Computed values

[r2SCAN] Mg2ZnS3 (Cc): electron m* at 22° relative to the a–b plane normal = 0.26 m₀, electron m* at 22° relative to the a axis = 0.27 m₀, effective mass of electrons along the crystallographic b axis = 0.27 m₀